[r2SCAN] Co2PuSi2 [I4/mmm], (101) face, outermost layer Pu, subsurface Co and, on the other side, outermost layer Co, subsurface Si: average surface energy = 2.10 J m⁻², average isotropic surface stress (positive = tensile) = 0.9 N/m